DFT results

We ran BEEF-vdW, on RPBE's structures on the (113) face of Fe-Ni compound Fe5Ni7 in #123 (slab: large) and found that its H adsorption energy (BEEF-vdW) is -0.41 eV.